Computed values

| compound | symmetry | method | remark | result |
|---|---|---|---|---|
| MnPd$_{4}$Ni | P$\bar{1}$, no. 2 | HSE12s | another spin order may be lower | total moment μ$_{tot}$ 1.05 μB per formula unit |
| ReFe$_{2}$Si | Fm$\bar{3}$m, no. 225 | DFT-PBEsol | another spin order may be lower | magnetic moment per formula unit 2.61 μB |
| Ba$_{7}$Ru$_{8}$O$_{24}$ | Pm$\bar{3}$m, no. 221 | DFT-r2SCAN | the magnetic order is undecided | magnetic moment 18.82 μB/formula unit |
| Hf$_{2}$GaSb$_{3}$ | P$\bar{4}$m2, no. 115 | DFT-PBE | - | total spin moment 0.00 μB per formula unit |
| Hf$_{2}$CrN$_{3}$ | Immm, no. 71 | HSEsol | another spin order may be lower | total spin moment 2.87 μB/formula unit |
| LiBaAlSb2 | I-4m2 | r²SCAN+rVV10 | - | magnetic moment per formula unit 0.00 μB |
| TbNbO4 | P2/c | DFT-r2SCAN | 4f moments left out | net moment per formula unit 0.00 μB |
| La$_{2}$MgNS$_{2}$ | P$\bar{3}$m1, no. 164 | r²SCAN+rVV10 | - | net moment 0.00 μB/formula unit |